Calculated properties

According to SevenNet-0 (machine-learned potential), BaCu2Sn [R-3m] has a unit cell volume (hexagonal axes) of 302.6 Å³ and a number of formula units Z of 3. According to HSE, silver carbonate (Ag2CO3) [P31c] has a unit cell volume of 494.6 Å³ and a number of atoms in the cell of 36.